Computed values

BaNi2In5 (Immm) | r²SCAN | modulus of the nickel nuclear quadrupole coupling e²Qq/h 1.99 MHz | highest Ni NQR frequency 1.07 MHz